Calculations on Y6C3SeS2 [C2/m] with rev-vdW-DF2 (remark: doubtful: it includes the strain energy of another functional's geometry) yield a ΔH_mix relative to Y2CS (R-3m) and Y2CSe (R-3m) of 5.277 meV atom⁻¹.